| Compound | Space group | Case | Theory | Result | observed |
|---|---|---|---|---|---|
| trigonal Ti$_{3}$ZrAs$_{4}$ | P3m1 | - | DFT-r2SCAN | reflectance at 450 nm 43 %; reflectance at 550 nm 45 %; reflectance at 633 nm 48 %; reflectance at 650 nm 48 % | - |
| monoclinic WV$_{3}$Se$_{8}$ | Cm | temperature: 300 K | r2SCAN+rVV10 | v$_{median}$ of heat carriers along the axis of smallest κ 1.3 km/s; median lifetime of heat-carrying phonons along the direction of lowest thermal conductivity 74 ps | - |
| orthorhombic germanium monosulfide (GeS) | Cmcm | - | DFT-HSE06 | computed energy band gap 0.60 eV | GeS (Pnma): band gap 1.8 eV (300 K) |
| tetragonal Ir$_{3}$RuHf$_{4}$ | I4/mmm | - | DFT-r2SCAN | Hf–Ir nearest-neighbor distance 2.72 angstrom; Hf–Ru nearest-neighbor distance 2.82 angstrom | - |